We ran HSE06+SOC on holes in KCa4(BO3)3 (space group Ama2) (remark: The holes are so heavy that they may hop rather than move in bands, which the calculation assumes) and found that its Seebeck coefficient α for a doping density of 1e+18/cm³ at 600 K is 742 uV/K, its Seebeck coefficient α for a doping density of 1e+19/cm³ at 600 K is 544 uV/K, its Seebeck coefficient α for a doping density of 1e+20/cm³ at 600 K is 345 uV/K and its Seebeck coefficient α for a doping density of 1e+21/cm³ at 600 K is 145 uV/K.
We ran HSE06+SOC on holes in Sr3Mg2Cu2Sb4 (space group P-3m1) and found that its Seebeck coefficient α for a doping density of 1e+18/cm³ at 600 K is 392 uV/K, its Seebeck coefficient α for a doping density of 1e+19/cm³ at 600 K is 208 uV/K and its Seebeck coefficient α for a doping density of 1e+20/cm³ at 600 K is 74 uV/K.
We ran HSE06+SOC on holes in Sr3MoO6 (space group P21/c) (remark: The holes are so heavy that they may hop rather than move in bands, which the calculation assumes) and found that its Seebeck coefficient α for a doping density of 1e+18/cm³ at 600 K is 814 uV/K, its Seebeck coefficient α for a doping density of 1e+19/cm³ at 600 K is 616 uV/K, its Seebeck coefficient α for a doping density of 1e+20/cm³ at 600 K is 418 uV/K and its Seebeck coefficient α for a doping density of 1e+21/cm³ at 600 K is 217 uV/K.
We ran HSE06+SOC on electrons in β-diarsenic tritelluride and found that its Seebeck coefficient α for a doping density of 1e+18/cm³ at 600 K is -264 uV/K, its Seebeck coefficient α for a doping density of 1e+19/cm³ at 600 K is -317 uV/K, its Seebeck coefficient α for a doping density of 1e+20/cm³ at 600 K is -167 uV/K and its Seebeck coefficient α for a doping density of 1e+21/cm³ at 600 K is -84 uV/K.
When holes in NaLiS (space group P4/nmm) is calculated with HSE06+SOC, the Seebeck coefficient α for a doping density of 1e+18/cm³ at 600 K is 754 uV/K, the Seebeck coefficient α for a doping density of 1e+19/cm³ at 600 K is 556 uV/K, the Seebeck coefficient α for a doping density of 1e+20/cm³ at 600 K is 359 uV/K and the Seebeck coefficient α for a doping density of 1e+21/cm³ at 600 K is 172 uV/K.
We ran HSE06+SOC on electrons in dilead oxide carbonate (Pb2O(CO3)) (space group P212121) and found that its Seebeck coefficient α for a doping density of 1e+18/cm³ at 600 K is -694 uV/K, its Seebeck coefficient α for a doping density of 1e+19/cm³ at 600 K is -496 uV/K, its Seebeck coefficient α for a doping density of 1e+20/cm³ at 600 K is -301 uV/K and its Seebeck coefficient α for a doping density of 1e+21/cm³ at 600 K is -122 uV/K.
We ran r²SCAN+SOC on electrons in ZnInAlSe4 (space group I-4) and found that its Seebeck coefficient α for a doping density of 1e+18/cm³ at 600 K is -378 uV/K, its Seebeck coefficient α for a doping density of 1e+19/cm³ at 600 K is -192 uV/K and its Seebeck coefficient α for a doping density of 1e+20/cm³ at 600 K is -71 uV/K.
When electrons in AgMg2AlS4 (space group I-42m) is calculated with HSE06+SOC, the Seebeck coefficient α for a doping density of 1e+18/cm³ at 600 K is -410 uV/K, the Seebeck coefficient α for a doping density of 1e+19/cm³ at 600 K is -219 uV/K and the Seebeck coefficient α for a doping density of 1e+20/cm³ at 600 K is -74 uV/K.
We ran r²SCAN+SOC on holes in HfAuIn (space group F-43m) (remark: The undoped crystal's own electrons and holes change the coefficient by 10 μV/K or more up to 10¹⁹ per cm³ at 600 K and up to 10²⁰ at 900 K, and the second set's often at heavier doping and lower temperature too. Those values, of which some even have their sign reversed, hang on the gap, and on giving electrons and holes the same relaxation time. HSE06 gives these bands a gap of 0.51 eV) and found that its Seebeck coefficient α for a doping density of 1e+18/cm³ at 600 K is -123 uV/K, its Seebeck coefficient α for a doping density of 1e+19/cm³ at 600 K is 334 uV/K, its Seebeck coefficient α for a doping density of 1e+20/cm³ at 600 K is 267 uV/K and its Seebeck coefficient α for a doping density of 1e+21/cm³ at 600 K is 99 uV/K.
When electrons in Y2SeS2 (space group Immm) is calculated with HSE06+SOC, the Seebeck coefficient α for a doping density of 1e+18/cm³ at 600 K is -521 uV/K, the Seebeck coefficient α for a doping density of 1e+19/cm³ at 600 K is -326 uV/K, the Seebeck coefficient α for a doping density of 1e+20/cm³ at 600 K is -153 uV/K and the Seebeck coefficient α for a doping density of 1e+21/cm³ at 600 K is -74 uV/K.
We ran r²SCAN+SOC on holes in ZrS2 (space group R-3m) (remark: The undoped crystal's own electrons and holes change the coefficient by 10 μV/K or more up to 10¹⁸ per cm³ at 900 K, and the second set's often at heavier doping and lower temperature too. Those values hang on the gap, and on giving electrons and holes the same relaxation time. r2SCAN usually makes a gap too narrow. HSE06 gives these bands a gap of 1.58 eV) and found that its Seebeck coefficient α for a doping density of 1e+18/cm³ at 600 K is 675 uV/K, its Seebeck coefficient α for a doping density of 1e+19/cm³ at 600 K is 477 uV/K, its Seebeck coefficient α for a doping density of 1e+20/cm³ at 600 K is 280 uV/K and its Seebeck coefficient α for a doping density of 1e+21/cm³ at 600 K is 108 uV/K.
We ran r²SCAN+SOC on holes in barium tetrafluoroborate (Ba(BF4)2) (space group C2/m) (remark: The holes are so heavy that they may hop rather than move in bands, which the calculation assumes) and found that its Seebeck coefficient α for a doping density of 1e+18/cm³ at 600 K is 879 uV/K, its Seebeck coefficient α for a doping density of 1e+19/cm³ at 600 K is 680 uV/K, its Seebeck coefficient α for a doping density of 1e+20/cm³ at 600 K is 482 uV/K and its Seebeck coefficient α for a doping density of 1e+21/cm³ at 600 K is 286 uV/K.
We ran r²SCAN+SOC on electrons in CdAlSbTe (space group R3m) and found that its Seebeck coefficient α for a doping density of 1e+18/cm³ at 600 K is -368 uV/K, its Seebeck coefficient α for a doping density of 1e+19/cm³ at 600 K is -224 uV/K and its Seebeck coefficient α for a doping density of 1e+20/cm³ at 600 K is -161 uV/K.
We ran HSE06+SOC on electrons in calcium indium oxide (CaIn2O4) (space group Fd-3m) and found that its Seebeck coefficient α for a doping density of 1e+18/cm³ at 600 K is -437 uV/K, its Seebeck coefficient α for a doping density of 1e+19/cm³ at 600 K is -244 uV/K and its Seebeck coefficient α for a doping density of 1e+20/cm³ at 600 K is -87 uV/K.
We ran r²SCAN+SOC on electrons in Y2CH2 (space group P-3m1) (remark: The undoped crystal's own electrons and holes change the coefficient by 10 μV/K or more up to 10²¹ per cm³ at 300 K, up to 10²¹ at 600 K and up to 10²¹ at 900 K, and the second set's often at heavier doping and lower temperature too. Those values hang on the overlap, and on giving electrons and holes the same relaxation time. r2SCAN can close a real gap. HSE06 gives these bands no gap) and found that its Seebeck coefficient α for a doping density of 1e+18/cm³ at 600 K is -40 uV/K, its Seebeck coefficient α for a doping density of 1e+19/cm³ at 600 K is -41 uV/K, its Seebeck coefficient α for a doping density of 1e+20/cm³ at 600 K is -48 uV/K and its Seebeck coefficient α for a doping density of 1e+21/cm³ at 600 K is -58 uV/K.
When electrons in elpasolite Cs2NaTbCl6 is calculated with r²SCAN+SOC, the Seebeck coefficient α for a doping density of 1e+18/cm³ at 600 K is -724 uV/K, the Seebeck coefficient α for a doping density of 1e+19/cm³ at 600 K is -526 uV/K, the Seebeck coefficient α for a doping density of 1e+20/cm³ at 600 K is -330 uV/K and the Seebeck coefficient α for a doping density of 1e+21/cm³ at 600 K is -152 uV/K.
We ran HSE06+SOC on holes in SrYAgSe3 (space group Cmcm) and found that its Seebeck coefficient α for a doping density of 1e+18/cm³ at 600 K is 571 uV/K, its Seebeck coefficient α for a doping density of 1e+19/cm³ at 600 K is 376 uV/K, its Seebeck coefficient α for a doping density of 1e+20/cm³ at 600 K is 200 uV/K and its Seebeck coefficient α for a doping density of 1e+21/cm³ at 600 K is 71 uV/K.
When holes in zinc phosphorus triselenide (Zn2P2Se6) (space group R-3) is calculated with r²SCAN+SOC, the Seebeck coefficient α for a doping density of 1e+18/cm³ at 600 K is 663 uV/K, the Seebeck coefficient α for a doping density of 1e+19/cm³ at 600 K is 465 uV/K, the Seebeck coefficient α for a doping density of 1e+20/cm³ at 600 K is 267 uV/K and the Seebeck coefficient α for a doping density of 1e+21/cm³ at 600 K is 88 uV/K.
We ran r²SCAN+SOC on holes in HgCd3Te4 (space group P-4m2) (remark: The undoped crystal's own electrons and holes change the coefficient by 10 μV/K or more up to 10¹⁸ per cm³ at 600 K and up to 10¹⁹ at 900 K, and the second set's often at heavier doping and lower temperature too. Those values, of which some even have their sign reversed, hang on the gap, and on giving electrons and holes the same relaxation time. r2SCAN usually makes a gap too narrow. HSE06 gives these bands a gap of 0.84 eV) and found that its Seebeck coefficient α for a doping density of 1e+18/cm³ at 600 K is 512 uV/K, its Seebeck coefficient α for a doping density of 1e+19/cm³ at 600 K is 353 uV/K, its Seebeck coefficient α for a doping density of 1e+20/cm³ at 600 K is 168 uV/K and its Seebeck coefficient α for a doping density of 1e+21/cm³ at 600 K is 60 uV/K.
When holes in AgP3O8 (space group C2/m) is calculated with HSE06+SOC (remark: The holes are so heavy that they may hop rather than move in bands, which the calculation assumes), the Seebeck coefficient α for a doping density of 1e+18/cm³ at 600 K is 842 uV/K, the Seebeck coefficient α for a doping density of 1e+19/cm³ at 600 K is 643 uV/K, the Seebeck coefficient α for a doping density of 1e+20/cm³ at 600 K is 444 uV/K and the Seebeck coefficient α for a doping density of 1e+21/cm³ at 600 K is 242 uV/K.
When holes in ordered Mg0.5Hg0.5S (space group R3m) is calculated with HSE06+SOC, the Seebeck coefficient α for a doping density of 1e+18/cm³ at 600 K is 668 uV/K, the Seebeck coefficient α for a doping density of 1e+19/cm³ at 600 K is 470 uV/K, the Seebeck coefficient α for a doping density of 1e+20/cm³ at 600 K is 274 uV/K and the Seebeck coefficient α for a doping density of 1e+21/cm³ at 600 K is 97 uV/K.
When electrons in YScO3 (space group Pnma) is calculated with HSE06+SOC, the Seebeck coefficient α for a doping density of 1e+18/cm³ at 600 K is -830 uV/K, the Seebeck coefficient α for a doping density of 1e+19/cm³ at 600 K is -632 uV/K, the Seebeck coefficient α for a doping density of 1e+20/cm³ at 600 K is -434 uV/K and the Seebeck coefficient α for a doping density of 1e+21/cm³ at 600 K is -239 uV/K.
When electrons in zinc oxysulphate (Zn3O(SO4)2) (space group P21/m) is calculated with r²SCAN+SOC, the Seebeck coefficient α for a doping density of 1e+18/cm³ at 600 K is -483 uV/K, the Seebeck coefficient α for a doping density of 1e+19/cm³ at 600 K is -288 uV/K and the Seebeck coefficient α for a doping density of 1e+20/cm³ at 600 K is -116 uV/K.
We ran HSE06+SOC on electrons in GaAl3As4 (space group P-43m) and found that its Seebeck coefficient α for a doping density of 1e+18/cm³ at 600 K is -435 uV/K, its Seebeck coefficient α for a doping density of 1e+19/cm³ at 600 K is -263 uV/K, its Seebeck coefficient α for a doping density of 1e+20/cm³ at 600 K is -161 uV/K and its Seebeck coefficient α for a doping density of 1e+21/cm³ at 600 K is -65 uV/K.